## Ba2GaSbO (P21/m), n-type carriers
HSE06 + SOC results
S at carrier concentration 1e+18 cm⁻³ and T = 300 K: -334 uV/K
S at carrier concentration 1e+19 cm⁻³ and T = 300 K: -155 uV/K
S at carrier concentration 1e+20 cm⁻³ and T = 300 K: -54 uV/K

## Cu2SiS3(010) with an Ag(100) overlayer
r²SCAN+rVV10 results
remark: this method failed a lab check: work of separation
ideal work of separation: 1.08 J m⁻²

## SrAcScO4 (I4mm)
r2SCAN results
mean atoms-in-molecules (AIM) charge on Sr: 1.58 e
mean atoms-in-molecules (AIM) charge on Sc: 2.04 e
mean atoms-in-molecules (AIM) charge on Ac: 2.23 e
mean atoms-in-molecules (AIM) charge on O: -1.46 e

## AcPdTeO6 (P-31c)
r2SCAN results
mean atoms-in-molecules (AIM) charge on Pd: 1.30 e
mean atoms-in-molecules (AIM) charge on Ac: 2.44 e
mean atoms-in-molecules (AIM) charge on Te: 3.40 e
mean atoms-in-molecules (AIM) charge on O: -1.19 e

## PdS2 (C2/m), positive charge carriers (holes)
r²SCAN + SOC results
remark: The undoped crystal's own electrons and holes change the coefficient by 10 μV/K or more up to 10¹⁹ per cm³ at 300 K, up to 10²⁰ at 600 K and up to 10²⁰ at 900 K, and the second set's often at heavier doping and lower temperature too. Those values, of which some even have their sign reversed, hang on the gap, and on giving electrons and holes the same relaxation time. r2SCAN usually makes a gap too narrow. HSE06 gives these bands a gap of 0.84 eV
S at carrier concentration 1e+18 cm⁻³ and T = 900 K: -67 uV/K
S at carrier concentration 1e+19 cm⁻³ and T = 900 K: -55 uV/K
S at carrier concentration 1e+20 cm⁻³ and T = 900 K: 56 uV/K
S at carrier concentration 1e+21 cm⁻³ and T = 900 K: 100 uV/K

## Hg2TeSe (Cmmm)
r²SCAN+rVV10 results
calculated electronic band gap: 0.00 eV

## Ta4C3 (C2/m)
Eliashberg theory (on r²SCAN's linear response, with PBEsol's spin-orbit correction) results
electron–phonon coupling constant times mean square phonon energy (r2SCAN, including any spin–orbit correction): 791 meV²
logarithmic average phonon frequency ω_log in r2SCAN, including any spin-orbit correction: 23.2 meV

## TiO2(B) (C2/m), F on O's site, site 4i at 0.13 0 0.5
HSE06 results
remark: further charges may be stable
ε(0/+) − Ev: 3.83 eV
Ec − ε(0/+): 0.55 eV

## glassy 41.8Al2O3·41.1SrO·17HfO2
r²SCAN+rVV10 results
remark: a learned potential made the glass; this method failed its lab check; its conductivities tend to be low
Allen–Feldman thermal conductivity κAF at T = 100 K: 0.391 W/m·K
Allen–Feldman thermal conductivity κAF at T = 150 K: 0.549 W/m·K
Allen–Feldman thermal conductivity κAF at T = 200 K: 0.663 W/m·K
Allen–Feldman thermal conductivity κAF at T = 250 K: 0.745 W/m·K
Allen–Feldman thermal conductivity κAF at T = 400 K: 0.883 W/m·K
Allen–Feldman thermal conductivity κAF at T = 500 K: 0.927 W/m·K

## Hg2GeO4 (Fddd)
r²SCAN+rVV10 results
gravimetric heat capacity at constant volume (298 K): 0.258 kJ/(kg K)

## VAl (R-3m)
LDA results
remark: doubtful: it includes the strain energy of another functional's geometry
E_f: -0.02 eV atom⁻¹

## Ba4AsS3 (Pm-3m)
rMS-RPBEl results
DOS near EF (about ±0.2 eV): 0.545 states/eV per atom

## Ba2Ag3In6 (P-62m)
r2SCAN results
450 nm reflectance: 57 %
550 nm reflectance: 58 %
633 nm reflectance: 59 %
650 nm reflectance: 61 %

## Ba2CrF6 (P21/c)
r²SCAN+U results
Cr–F nearest-neighbor distance: 1.97 angstrom
Ba–F nearest-neighbor distance: 2.63 angstrom

## MoAl5 (P6322), neutral Al vacancy, site 6g at 0.66 0 0, Al-rich
r2SCAN results
ΔEf without atomic relaxation: 2.35 eV
change in total magnetic moment: 0.0 Bohr magnetons

## SrLa3Te4 (Pm-3m)
r²SCAN+rVV10, from the optical spectrum results
ħω_p (Drude): 4.31 eV

## ilmenite-type ZnMnO3, at 300 kelvin
r²SCAN+U results
median heat-carrier MFP: 58 nm
thermal-conductivity-weighted median phonon group velocity: 3.9 km s⁻¹
τ_median of heat-conducting phonons: 12 ps

## Ba3Pb2PaO9 (P-3m1)
r2SCAN results
Pa–O nearest-neighbor distance: 2.15 angstrom
Pb–O nearest-neighbor distance: 2.19 angstrom
Ba–O nearest-neighbor distance: 2.97 angstrom

## YMn6Ge6 (P6/mmm)
r2SCAN results
mean atoms-in-molecules (AIM) basin volume for Y: 13.9 Å³
mean atoms-in-molecules (AIM) basin volume for Mn: 11.8 Å³
mean atoms-in-molecules (AIM) basin volume for Ge: 17.4 Å³

## Cs7Lu3Ga4HfO16 (P-4)
r²SCANh, of the electrons alone, at long wavelengths results
refractive index (RI): 1.721
Δn: 0.000

## TaW3N6 (P-31m), (0001) facet
r2SCAN results
workfunction: 7.17 eV

## Sr2RhZn (R3m)
r²SCAN+rVV10 results
exfoliation energy per unit area: 40.0 meV/Å^2
exfoliation energy: 161 meV atom⁻¹
density of states D(EF) of the free-standing layer: 0.42 per eV per atom
Φ_monolayer: 2.76 eV
M_tot (monolayer): 0.44 μB per formula unit

## wurtzite BAs, carriers: holes
PBEsol, with the gap widened to HSE06's results
electronic part of the relative permittivity after widening the bandgap to that of HSE06: 8.9
static relative permittivity εr with the bandgap opened to match HSE06: 9.0

## AgCl(100)/La2TiO5(100) stack
r²SCAN+rVV10 with HSE06 band edges results
barrier height for holes going from AgCl to La2TiO5: 0.295 eV
barrier height for electrons going from La2TiO5 to AgCl: -2.44 eV

## SrLa5In4 (P4/mmm)
r2SCAN results
plasma energy: 1.95 eV
rms electron group velocity at EF: 3.41 ×10⁵ m/s
ρλ: 54.2 ×10⁻¹⁶ Ω m²
lowest plasma frequency ωp: 0.93 eV
maximum Drude plasma frequency: 2.30 eV
product of bulk resistivity and mean free path (ρ0λ) along the optimal axis: 40.3 ×10⁻¹⁶ Ω m²

## LiRh (P-6m2)
r2SCAN results
total magnetic moment per atom: 0.00 μB per atom

## Cs4RbNp3O12 (Immm)
r²SCAN shifted to the HSE06 gap results
direct absorption onset at α = 1 μm⁻¹: 4.11 eV
calculated absorption onset energy minus bandgap: 1.36 eV
direct absorption onset at α = 10 μm⁻¹: 4.54 eV
coefficient of direct absorption for 589 nm light: 0.00 per μm
ideal solar cell efficiency for a 0.5 μm thick absorber with direct absorption only: 0.3 %

## Ba3Sc2TeO9 (P63mc), positive charge carriers (holes)
r²SCAN + SOC results
S at carrier concentration 1e+18 cm⁻³ and T = 900 K: 830 uV/K
S at carrier concentration 1e+19 cm⁻³ and T = 900 K: 632 uV/K
S at carrier concentration 1e+20 cm⁻³ and T = 900 K: 435 uV/K
S at carrier concentration 1e+21 cm⁻³ and T = 900 K: 244 uV/K

## ReWSe2Te2 (P3m1)
MS-PBEl results
remark: doubtful: it includes the strain energy of another functional's geometry
E_f: -0.05 eV atom⁻¹

## V4SiSe4 (Pbam)
r²SCAN+rVV10 results
total magnetic moment per atom: 0.00 μB per atom

## YAu2Al (R-3m)
r2SCAN results
dip position in the reflection spectrum: 480 nm
dip reflectance: 30 %

## lautite (CuAsS)
r2SCAN results
magnitude of the As quadrupole coupling constant: 128 MHz
highest nuclear quadrupole resonance frequency of arsenic: 67.4 MHz
Vzz(S): 15.7 ×10²¹ V/m²
ηQ(S): 0.06
magnitude of the S quadrupole coupling constant: 26.4 MHz
highest nuclear quadrupole resonance frequency of sulfur: 13.2 MHz